Computed values

compound; space group; method; bulk elastic modulus [GPa]
KCdInCl6; P312; r²SCAN; 19
Mn3C2; R-3c; r²SCAN; 241